Calculated properties

Ag₉InAl₂ (space group P4/mmm) | r²SCAN | ε2^inter(0.5 eV) 29 | ε2^inter(0.75 eV) 31 | ε2^inter(1 eV) 9.7 | ε2^inter(1.25 eV) 7.1 | ε2^inter(1.5 eV) 11 | ε2^inter(2 eV) 9.1
Ba4Bi3MnO12 (space group Im-3m) | r²SCAN | DOS at EF 0.047 per eV per atom
LiAg₂AsBr₆ (space group R3) | r2SCAN+rVV10 | CBM effective mass 1.60 m₀
BiMgGa₂O₆ (space group C2/c) | r²SCAN | second-order elastic constant C46 13.7 GPa